Calculations on Sr2NiH5 (space group Pmn2_1) with r2SCAN yield a maximum on-site magnetic moment of 0.65 Bohr magnetons, a spontaneous magnetization of 0.00 T and an E(lowest non-FM order) − E(FM) of -25.5 meV per magnetic atom.
With VASP (PBEsol with hybrid band edges), we obtain for aluminum-doped 4H-SiC with a doping concentration of 10^20 cm⁻³, annealed at 1200 °C after growth at 2200 °C, an anion share of 1 and a hydrogen pressure of 10^−1 bar (remark: hydrogen from H2 or its compound with the anion, whichever gives it the lower chemical potential; in holes, at the solubility limit) a log10 doping limit (cm⁻³) of 18.02.